formula & symmetry & case & method & computed band gap energy at the crystal face [eV] \\
\hline
BaMgBiF(1 0 1) surface & No. 129 & outermost layer Bi, subsurface MgF & r2SCAN+rVV10 & 1.03 \\